First-principles data

NiSi2(111)/BaO2(001) Schottky contact by r2SCAN+rVV10 with HSE06 band edges (remark: this method failed a lab check: a barrier's change between two metals on one substrate) -> electron barrier height 3.07 eV, hole barrier height 0.79 eV